## orthorhombic CaCuC2 [Amm2]
r²SCAN+rVV10 results
unit cell volume: 103.2 Å³
number of atoms in the cell: 8

## cubic MgGaBi [F-43m]
PET-OMat-S (machine-learned potential) results
unit cell volume: 330.0 Å³
number of formula units Z: 4

## LiS [P-62m]
SCAN results
unit cell volume (12 atoms): 203.4 Å³
volume per atom: 16.95 Å³

## tetragonal ScMn2Al4 [I4/mmm]
r²SCAN results
unit cell volume (Z = 2): 217.6 Å³